orthorhombic Sr3SiO [Pnma], antisite O on the Si sublattice (O_Si); r²SCAN+rVV10 with HSE06 band edges (remark: further charges may be stable); unpaired-electron count n_unp at a net charge of +1: 1; unpaired-electron count n_unp at a net charge of 0: 0.00
cubic ordered Mg0.75Zn0.25Te [P-43m], N substituting for Te (N_Te); r²SCAN+rVV10 with HSE06 band edges (remark: further charges may be stable); unpaired-electron count n_unp at a net charge of 0: 1; unpaired-electron count n_unp at a net charge of -1: 0.00
orthorhombic ordered Mg0.75Zn0.25O [Pmmm], Mg vacancy defect (Vac_Mg), 1a (0, 0, 0); r²SCAN with HSE06 band edges (remark: further charges may be stable); unpaired-electron count n_unp at a net charge of -1: 1; unpaired-electron count n_unp at a net charge of -2: 0.00
orthorhombic SrO2 (strontium oxide) [Pnma], interstitial H (H_i); r²SCAN with HSE06 band edges (remark: further charges may be stable); unpaired-electron count n_unp at a net charge of 0: 1; unpaired-electron count n_unp at a net charge of -1: 0.00
orthorhombic BaP10 (barium phosphide) [Cmc2_1], C substituting for P (C_P), 4a (0, 0.45, 0.94); r²SCAN with HSE06 band edges; unpaired-electron count n_unp at a net charge of +1: 0.00; unpaired-electron count n_unp at a net charge of 0: 1; unpaired-electron count n_unp at a net charge of -1: 0.00
Ge3N4 [P31c], N on Ge's site, site 6c at 0.08 0.51 0; r²SCAN with HSE06 band edges (remark: further charges may be stable); unpaired-electron count n_unp at a net charge of +1: 0.00; unpaired-electron count n_unp at a net charge of 0: 1; unpaired-electron count n_unp at a net charge of -1: 0.00
KTP-type KSnO(PO4), interstitial H (H_i); r²SCAN with HSE06 band edges; unpaired-electron count n_unp at a net charge of +1: 0.00; unpaired-electron count n_unp at a net charge of 0: 1; unpaired-electron count n_unp at a net charge of -1: 0.00
rhombohedral Ca8AsP3I4 [R-3m], antisite As on the P sublattice (As_P); r²SCAN+rVV10 with HSE06 band edges; unpaired-electron count n_unp at a net charge of +1: 1; unpaired-electron count n_unp at a net charge of 0: 0.00
LaGaOS2 [Pbcm], Si on Ga's site; r²SCAN with HSE06 band edges (remark: further charges may be stable); unpaired-electron count n_unp at a net charge of +1: 0.00; unpaired-electron count n_unp at a net charge of 0: 1
rhombohedral ordered Ga0.5Al0.5P [R3m], Ga vacancy defect (Vac_Ga); r²SCAN with HSE06 band edges (remark: further charges may be stable); unpaired-electron count n_unp at a net charge of +3: 0.00; unpaired-electron count n_unp at a net charge of +2: 1; unpaired-electron count n_unp at a net charge of +1: 0.00; unpaired-electron count n_unp at a net charge of -1: 2; unpaired-electron count n_unp at a net charge of -2: 1; unpaired-electron count n_unp at a net charge of -3: 0.00
tetragonal CaAu2O4 (calcium gold oxide) [I4_1/a], Li substituting for Ca (Li_Ca); r²SCAN with HSE06 band edges (remark: further charges may be stable); unpaired-electron count n_unp at a net charge of 0: 1; unpaired-electron count n_unp at a net charge of -1: 0.00
orthorhombic CsSbF4 [Pbam], antisite Sb on the Cs sublattice (Sb_Cs), 4g site at (0.09, 0.12, 0); r²SCAN with HSE06 band edges (remark: From another starting structure this defect rearranged the whole cell, so a lower form exists, its energies are upper limits, and its levels may be wrong); unpaired-electron count n_unp at a net charge of +3: 1; unpaired-electron count n_unp at a net charge of +2: 0.00; unpaired-electron count n_unp at a net charge of 0: 0.00; unpaired-electron count n_unp at a net charge of -1: 1; unpaired-electron count n_unp at a net charge of -4: 0.00
orthorhombic Ba4AgAuO6 (barium silver gold oxide) [Cmcm], F substituting for O (F_O), 8g site at (0.16, 0.4, 0.25); r²SCAN with HSE06 band edges (remark: further charges may be stable); unpaired-electron count n_unp at a net charge of +1: 0.00; unpaired-electron count n_unp at a net charge of 0: 1
CaCN2 [R-3m], Mn on Ca's site; r²SCAN with HSE06 band edges; unpaired-electron count n_unp at a net charge of +2: 3; unpaired-electron count n_unp at a net charge of +1: 4; unpaired-electron count n_unp at a net charge of 0: 5
orthorhombic Rb2Pt3S4 (rubidium platinum sulfide) [Fmmm], Cr substituting for Pt (Cr_Pt), crystallographic site 8e, x/a = 0.25, y/b = 0.25, z/c = 0; r²SCAN+rVV10 with HSE06 band edges (remark: further charges may be stable); unpaired-electron count n_unp at a net charge of +1: 3; unpaired-electron count n_unp at a net charge of 0: 4
tetragonal Mg2TiO4 (magnesium titanium oxide) [P4_122], Nb substituting for Ti (Nb_Ti); r²SCAN with HSE06 band edges; unpaired-electron count n_unp at a net charge of +1: 0.00; unpaired-electron count n_unp at a net charge of 0: 1
hexagonal Ag2HfF6 (silver hafnium fluoride) [P-62m], Nb substituting for Hf (Nb_Hf); r²SCAN with HSE06 band edges (remark: further charges may be stable); unpaired-electron count n_unp at a net charge of +1: 0.00; unpaired-electron count n_unp at a net charge of 0: 1
cubic Ba2TmNbO6 (barium thulium niobium oxide) [Fm-3m], N substituting for O (N_O); r²SCAN with HSE06 band edges (remark: further charges may be stable); unpaired-electron count n_unp at a net charge of +3: 0.00; unpaired-electron count n_unp at a net charge of +2: 1; unpaired-electron count n_unp at a net charge of 0: 1; unpaired-electron count n_unp at a net charge of -1: 0.00
tungstenite (WS2) [P6_3/mmc], W vacancy defect (Vac_W); r²SCAN+rVV10 with HSE06 band edges; unpaired-electron count n_unp at a net charge of 0: 0.00; unpaired-electron count n_unp at a net charge of -1: 1; unpaired-electron count n_unp at a net charge of -2: 2
La4Zr3O12 [P1], Zr vacancy, site 1a at 0.84 0.7 0.46; r²SCAN with HSE06 band edges; unpaired-electron count n_unp at a net charge of +4: 2; unpaired-electron count n_unp at a net charge of +3: 1; unpaired-electron count n_unp at a net charge of +2: 0.00; unpaired-electron count n_unp at a net charge of +1: 1; unpaired-electron count n_unp at a net charge of 0: 2; unpaired-electron count n_unp at a net charge of -1: 1
Sr2MgMoO6 [I4/m], interstitial H; r²SCAN with HSE06 band edges (remark: further charges may be stable); unpaired-electron count n_unp at a net charge of +1: 0.00; unpaired-electron count n_unp at a net charge of 0: 1
monoclinic RbBS3 [P2_1/c], O substituting for S (O_S), crystallographic site 4e, x/a = 0.06, y/b = 0.7, z/c = 0.87; r²SCAN with HSE06 band edges (remark: further charges may be stable); unpaired-electron count n_unp at a net charge of +1: 1; unpaired-electron count n_unp at a net charge of 0: 0.00
Ca2MgO3 [P-3m1], Ca vacancy; r²SCAN with HSE06 band edges; unpaired-electron count n_unp at a net charge of -1: 1; unpaired-electron count n_unp at a net charge of -2: 0.00
chalcopyrite CuInTe2, antisite Te on the In sublattice (Te_In); r²SCAN+rVV10 with HSE06 band edges; unpaired-electron count n_unp at a net charge of +1: 0.00; unpaired-electron count n_unp at a net charge of 0: 1; unpaired-electron count n_unp at a net charge of -1: 0.00
cubic Zn2Ti3O8 (zinc titanium oxide) [P4_332], Nb substituting for Ti (Nb_Ti); r²SCAN with HSE06 band edges (remark: further charges may be stable); unpaired-electron count n_unp at a net charge of +1: 0.00; unpaired-electron count n_unp at a net charge of 0: 1
rhombohedral LiTbSe2 (lithium terbium selenide) [R-3m], As substituting for Se (As_Se); r²SCAN with HSE06 band edges; unpaired-electron count n_unp at a net charge of +3: 0.00; unpaired-electron count n_unp at a net charge of +1: 2; unpaired-electron count n_unp at a net charge of 0: 1; unpaired-electron count n_unp at a net charge of -1: 0.00
celestine (SrSO4) [Pnma], N substituting for O (N_O), Wyckoff position 8d at (0.08, 0.02, 0.81); r²SCAN with HSE06 band edges; unpaired-electron count n_unp at a net charge of +2: 1; unpaired-electron count n_unp at a net charge of 0: 1; unpaired-electron count n_unp at a net charge of -1: 0.00
Sr3In2P4 [Pnnm], Mg on In's site; r²SCAN+rVV10 with HSE06 band edges (remark: further charges may be stable); unpaired-electron count n_unp at a net charge of 0: 1; unpaired-electron count n_unp at a net charge of -1: 0.00
wurtzite AlN, N vacancy defect (Vac_N); r²SCAN with HSE06 band edges; unpaired-electron count n_unp at a net charge of +3: 0.00; unpaired-electron count n_unp at a net charge of +2: 1; unpaired-electron count n_unp at a net charge of +1: 0.00; unpaired-electron count n_unp at a net charge of 0: 1; unpaired-electron count n_unp at a net charge of -1: 0.00; unpaired-electron count n_unp at a net charge of -2: 1
orthorhombic Hf2N2S [Immm], P substituting for S (P_S); r²SCAN with HSE06 band edges; unpaired-electron count n_unp at a net charge of +1: 0.00; unpaired-electron count n_unp at a net charge of 0: 1; unpaired-electron count n_unp at a net charge of -1: 0.00
hexagonal La3CuGeS7 [P6_3], Al substituting for Ge (Al_Ge); r²SCAN with HSE06 band edges (remark: further charges may be stable); unpaired-electron count n_unp at a net charge of 0: 1; unpaired-electron count n_unp at a net charge of -1: 0.00
Ba3Al4O9 [P-1], interstitial Ba; r²SCAN with HSE06 band edges (remark: further charges may be stable); unpaired-electron count n_unp at a net charge of +2: 0.00; unpaired-electron count n_unp at a net charge of +1: 1